{"compound": "C4H10O2SSn", "space_group": "No. 62", "method": "r2SCAN+rVV10", "electrons per atom (filled shells, Sn 5s)": 1.1, "band centre from the valence band top (filled shells, Sn 5s) [eV]": -6.57, "electrons per atom (filled shells, Sn 5p)": 1.5, "band centre from the valence band top (filled shells, Sn 5p) [eV]": -3.84, "electrons per atom (filled shells, H 1s)": 0.7, "band centre from the valence band top (filled shells, H 1s) [eV]": -5.49}
{"compound": "Mg6Zn2In", "space_group": "No. 71", "method": "r2SCAN", "electrons per atom (filled shells, Zn 3d)": 10, "band centre from the Fermi level (filled shells, Zn 3d) [eV]": -7.77, "electrons per atom (filled shells, In 5s)": 1.7, "band centre from the Fermi level (filled shells, In 5s) [eV]": -5.90, "electrons per atom (filled shells, In 5p)": 3.8, "band centre from the Fermi level (filled shells, In 5p) [eV]": -2.72}
{"compound": "Hf5In3", "space_group": "No. 123", "method": "r2SCAN", "volume [Å³ per atom]": 21.9}
{"compound": "Ni14GaSn", "space_group": "No. 123", "method": "r2SCAN + spin-orbit coupling", "magnetic anisotropy constant [MJ/m³]": 0.18, "magnetic anisotropy energy [meV per magnetic atom]": 0.017, "magnetic anisotropy field [T]": 0.86, "magnetic hardness parameter": 0.90, "bound on the energy product [kJ/m³]": 56, "spin magnetisation [T]": 0.53}
{"compound": "CaTiSe2", "space_group": "No. 12", "method": "r2SCAN", "remark": "the magnetic order is undecided", "magnetic moment [μB per atom]": 0.03}
{"compound": "Y3MnAl3Si2", "space_group": "No. 189", "system": "(10-10) face, 5.9 Å thick", "method": "HSE06", "remark": "not the ground state; doubtful", "work function [eV]": 3.06}
{"compound": "MnGa2Br4Cl4", "space_group": "No. 12", "method": "r2SCAN+U+rVV10", "mean Bader basin volume (Mn) [Å³]": 11.8, "mean Bader basin volume (Ga) [Å³]": 11.8, "mean Bader basin volume (Br) [Å³]": 38.5, "mean Bader basin volume (Cl) [Å³]": 31.0}
{"compound": "barium iridium trioxide", "space_group": "No. 186", "method": "r2SCAN", "states at the Fermi level [per eV per atom]": 0.49}